crystal, symmetry, system, theory, remark, result
α-BBO (BBO), -, electron transport, HSE06 + SOC, -, absolute Seebeck coefficient S(T = 300 K) at doping level N = 1e+18 cm⁻³ -427 μV K⁻¹; absolute Seebeck coefficient S(T = 300 K) at doping level N = 1e+19 cm⁻³ -235 μV K⁻¹; absolute Seebeck coefficient S(T = 300 K) at doping level N = 1e+20 cm⁻³ -84 μV K⁻¹
Th2Cd3Sn3, "Pmmm, no. 47", -, r2SCAN meta-GGA, -, shortest Cd–Cd bond length 3.20 Å; minimum Th–Sn interatomic distance 3.23 Å; minimum Cd–Sn interatomic distance 3.25 Å
Ge2ON2, "Cmc2_1, no. 36", "Al on the Ge site, assuming phase equilibrium with the bulk decomposition products", r2SCAN with HSE06 band edges, further charges may be stable, formation energy (EF = Eg/2) 1.98 eV
KMnIn2Cl5, "Cmc2_1, no. 36", -, r2SCAN+U+rVV10, -, average QTAIM charge of K 0.84 e; average QTAIM charge of Mn 1.43 e; average QTAIM charge of In 0.79 e; average QTAIM charge of Cl -0.77 e
sulvanite-type Cu3VTe4, P-43m, (100) surface, r2SCAN+rVV10, -, surface energy 0.58 J m-2
1T-HfS2, P-3m1, S vacancy, r2SCAN+rVV10 with HSE06 band edges, further charges may be stable, (1+/2+) charge transition level above the VBM 1.48 eV; (1+/2+) charge transition level below the CBM 0.38 eV
pyrochlore Y2V2O7, -, -, r2SCAN meta-GGA, -, largest local moment 0.83 μ_B; saturation magnetization 0.19 T; abs(P(EF)) 100 %; E(lowest non-FM order) − E(FM) 9 meV per magnetic atom
Hf3Zr4TaN8, "R-3m, no. 166", -, r2SCAN meta-GGA, -, density of states at the Fermi level with spin-orbit coupling 0.33 per eV per atom; atomization energy per atom with SOC 7.19 eV per atom
LiMnPO4, Pnma, -, RPBE, -, high-frequency relative permittivity 3.16
K4Y3ThS8, "R-3m, no. 166", -, r2SCAN+rVV10, -, L* (CIELAB colour) 42; a* coordinate in CIELAB color space -2; b* -8; C* value in CIELAB color space 8
KHTeOF4, "P2_1, no. 4", -, r2SCAN meta-GGA, -, Vzz(K) 1.80 ×10²¹ V/m²; K-site field-gradient asymmetry parameter 0.52; magnitude of CQ(K) 2.62 MHz; highest NQR transition frequency for K 1.37 MHz; Vzz(H) 3.48 ×10²¹ V/m²; H-site field-gradient asymmetry parameter 0.11
Sr2AgGa4Sn3, P-4m2, 119Sn Mössbauer spectrum, r2SCAN meta-GGA, -, mean IS (vs. CaSnO3 or SnO2) 2.01 mm/s